{"formula": "Hf2VTiN4", "sg": "Cmmm", "xc": "GGA-PBE", "unit cell volume [Å³]": 170.9, "number of atoms in the cell": 16}